First-principles data

At the r²SCAN+D3(BJ) level, CAl4Cl6O (R3m, No. 160) (under 1 GPa pressure) shows a density of 1.970 g cm⁻³, an average distance from each atom to its closest neighbor of 1.944 Å and an average Al-site bond length (first coordination sphere) of 2.228 Å.
At the r2SCAN meta-GGA level, Rh6ZnIn5 (Cmmm, No. 65) shows an unscreened intraband plasma energy of 4.64 eV, a lowest principal unscreened plasma frequency of 4.57 eV, a ħω of the lowest plasmon of 12.64 eV, a −ε′/ε″ (633 nm) of 0.00, a solar-weighted absorptance of an optically thick sample of 46 % and a T_vis of a 10 nm film of 28 %.
At the r2SCAN meta-GGA level, Ho3Ni6Si2 (Im-3m) shows a number of electrons per f.u. not assigned to any atom of 0.17.
At the r²SCAN+rVV10 level, KPrTe4 (P4/nbm) (at 300 K) shows a phonon thermal conductivity along the a axis of 1.7 W/(m·K), a lattice contribution to the b-axis thermal conductivity of 1.7 W/(m·K) and a κL,c of 0.62 W/(m·K).